{"formula": "Ti₂Ru₄Ga₃", "sg": "P3̄m1, #164", "xc": "r2SCAN", "wavelength (dip in reflectance) [nm]": 450, "reflectance (dip in reflectance) [%]": 55}
{"formula": "Cu₂SiS₃", "sg": "Cmc2₁, #36", "xc": "r2SCAN", "mean linear thermal expansion at 300 K [ppm/K]": 11.3, "mean linear thermal expansion from 300 to 1000 K [ppm/K]": 12.4, "fully quasi harmonic thermal expansion at 300 K [ppm/K]": 11.9, "mean Gruneisen parameter at 300 K": 1.40, "thermal pressure at 300 K [MPa/K]": 2.9, "zero point swelling [% of volume]": 0.68}
{"formula": "AgScSeS", "sg": "R3m, #160", "xc": "r2SCAN+SOC", "undoped Seebeck coefficient (a, 900 K) [μV/K]": -4, "undoped Seebeck coefficient (c, 900 K) [μV/K]": 140}
{"formula": "Cd3ZnTe4", "sg": "I-42m", "xc": "r2SCAN+SOC", "undoped carriers of each sign (600 K) [per cm³]": 3.3e+14, "undoped carriers of each sign (900 K) [per cm³]": 2.2e+16}
{"formula": "Cr₄GeSiC₂", "sg": "P6̄m2, #187", "xc": "r2SCAN", "site moments (Ge) [μB]": -0.11, "site moments (Si) [μB]": 0.07, "site moments (C) [μB]": -0.06}
{"formula": "Hf₂ZrTiO₈", "sg": "C2/m, #12", "case": "(001) in-plane biaxial strain of +1%", "xc": "GW (G0W0@HSE06)", "computed smallest direct gap [eV]": 4.639}
{"formula": "Ca₂ZrSnO₆", "sg": "Pmm2, #25", "xc": "r2SCAN+rVV10", "remark": "doubtful: it includes the strain energy of another functional's geometry", "formation energy [eV per atom]": -2.97}
{"formula": "CaMg₄Si₃", "sg": "P4/mmm, #123", "xc": "r2SCAN", "states at the Fermi level per eV per atom of its element (Ca 3d)": 0.14, "states at the Fermi level per eV per atom of its element (Si 3p)": 0.28}
{"formula": "CaTi₂TeO₈", "sg": "C2/m, #12", "xc": "r2SCAN", "electrons per atom (filled shells, Ti 3d)": 2.0, "band centre from the valence band top (filled shells, Ti 3d) [eV]": -3.21, "electrons per atom (filled shells, Te 5s)": 0.6, "band centre from the valence band top (filled shells, Te 5s) [eV]": -9.67, "electrons per atom (filled shells, Te 5p)": 1.2, "band centre from the valence band top (filled shells, Te 5p) [eV]": -5.81}
{"formula": "MgHgGe₂As₄", "sg": "I4̄, #82", "case": "[001] axis strained uniaxially by -2.4%", "xc": "PET-OMAD-S (machine-learned potential)", "lowest optical phonon at the zone centre (negative if imaginary) [cm⁻¹]": 29.36}
{"formula": "Sr₂NpN₃", "sg": "Cmc2₁, #36", "xc": "r2SCAN shifted to the HSE06 gap", "refractive index at 589 nm (along a)": 2.79, "refractive index at 589 nm (along b)": 3.35, "refractive index at 589 nm (along c)": 2.69}
{"formula": "Th₂Ni₄ZnSi₃", "sg": "P4̄m2, #115", "xc": "r2SCAN", "reflectance (450 nm) [%]": 48, "reflectance (550 nm) [%]": 49, "reflectance (633 nm) [%]": 51, "reflectance (650 nm) [%]": 50}
{"formula": "Rh₂AuGa", "sg": "P4/mmm, #123", "xc": "r2SCAN", "electrons per atom (filled shells, Rh 4d)": 8.4, "band centre from the Fermi level (filled shells, Rh 4d) [eV]": -2.17, "electrons per atom (filled shells, Au 5d)": 9.7, "band centre from the Fermi level (filled shells, Au 5d) [eV]": -4.09, "electrons per atom (filled shells, Ga 4s)": 1.0, "band centre from the Fermi level (filled shells, Ga 4s) [eV]": -7.45}
{"formula": "MgRhSn₂", "sg": "Cmcm, #63", "xc": "r2SCAN", "electrons per atom (filled shells, Rh 4d)": 8.6, "band centre from the Fermi level (filled shells, Rh 4d) [eV]": -2.74, "electrons per atom (filled shells, Sn 5s)": 1.4, "band centre from the Fermi level (filled shells, Sn 5s) [eV]": -7.81, "electrons per atom (filled shells, Sn 5p)": 2.9, "band centre from the Fermi level (filled shells, Sn 5p) [eV]": -3.59}
{"formula": "Al₅AsSb₄", "sg": "R3m, #160", "case": "at 1.5 GPa", "xc": "r2SCAN", "computed band gap [eV]": 0.90}
{"formula": "Ca₂Al₂SiO₇", "sg": "P4̄2₁m, #113", "xc": "r2SCAN", "mean Bader basin volume (Ca) [Å³]": 12.3, "mean Bader basin volume (Al) [Å³]": 3.5, "mean Bader basin volume (Si) [Å³]": 2.7, "mean Bader basin volume (O) [Å³]": 16.3}